| Crystal | Space group | System | Theory | Remark | Result |
|---|---|---|---|---|---|
| silver aluminate (AgAlO$_2$) | I$\bar{4}$2d, No. 122 | - | r2SCAN | - | Ag 4d electron count per atom (filled states) 9.9; occupied Ag 4d band centre relative to the VBM -1.73 eV; Al 3p electron count per atom (filled states) 0.8; occupied Al 3p band centre relative to the VBM -4.23 eV; O 2p electron count per atom (filled states) 5.2; occupied O 2p band centre relative to the VBM -3.28 eV |
| gadolinium oxychloride (GdOCl) | P4/nmm, No. 129 | +3% uniaxial strain parallel to [001] | B3LYP | - | theoretical E$_g$ 6.19 eV |
| Ag$_2$GeS$_3$ | Cmc2$_1$, No. 36 | - | GW (G0W0@r2SCAN) | - | spectral weight of the quasiparticle peak at the VBM 0.75; Z(CBM) 0.78 |
| C$_{10}$H$_{12}$CoN$_2$O$_8$S$_2$ | C2/c, No. 15 | - | r2SCAN+rVV10 | - | C 2p electron count per atom (filled states) 2.6; occupied C 2p band centre relative to the VBM -5.51 eV; O 2p electron count per atom (filled states) 4.9; occupied O 2p band centre relative to the VBM -4.81 eV; S 3p electron count per atom (filled states) 1.3; occupied S 3p band centre relative to the VBM -7.76 eV |
| KHCl$_2$ | R$\bar{3}$m, No. 166 | in the unit cell of KHBr$_2$ | PBEsol | - | elastic modulus C$_{33}$ 14.43 GPa; elastic modulus C$_{44}$ 2.31 GPa; polycrystalline Poisson's ratio ν (Hill average) 0.209; v$_L$ (polycrystal) 2.446 km s⁻¹; shear sound speed (polycrystalline) 1.483 km s⁻¹; Debye temperature from elastic constants 148.0 K |
| BaTi4O6 | P4/mmm | neutral O vacancy (6-fold site), 33-atom cell | MGGAC | - | density of states N(E) averaged over approximately E$_F$ ± 0.4 eV 0.434 states/eV per atom |
| LaHPo | P-6m2 | Po vacancy, in the growth that favours it most | r2SCAN with HSE06 band edges | further charges may be stable | defect formation energy at mid-gap 0.64 eV |
| Ag$_2$Ga$_2$SeS$_3$ | C2, No. 5 | selenium monovacancy (V$_{Se}$), in the growth environment that most promotes this defect | r2SCAN with HSE06 band edges | - | formation energy in the +2 charge state with the Fermi level at the valence band maximum 0.42 eV; formation energy in the +1 charge state with the Fermi level at the valence band maximum 1.94 eV; formation energy in the 0 charge state with the Fermi level at the valence band maximum 1.81 eV; formation energy in the -1 charge state with the Fermi level at the valence band maximum 3.28 eV; formation energy in the -2 charge state with the Fermi level at the valence band maximum 5.19 eV |
| lanthanum oxytelluride (La$_2$O$_2$Te) | I4/mmm, No. 139 | zirconium replacing lanthanum (Zr$_{La}$) | r2SCAN with HSE06 band edges | - | spectral width of the emission at room temperature (h⁺ capture, initial q = 0) 0.41 eV |
| amorphous Si65Sr16Ge10Mg9 oxide | - | - | r2SCAN+rVV10 | a learned potential made the glass | density 2.970 g cm⁻³; Young modulus 67.3 GPa; average cation coordination number 4.56; average bond length 1.925 angstrom; ΔE$_f$ -2.91 eV per atom |
| SrNpTaO$_6$ | P$\bar{3}$1c, No. 163 | - | r2SCAN | - | effective density of states at the valence band edge at room temperature 9.1e+20 cm⁻³; separation of the two highest valence bands in the VBM spin channel 0.00 eV; energy distance to the opposite-spin VBM 1.92 eV |
| calcite-type gallium borate | R$\bar{3}$c, No. 167 | - | r2SCAN | - | ΔE(VB1–VB2) 0.00 eV |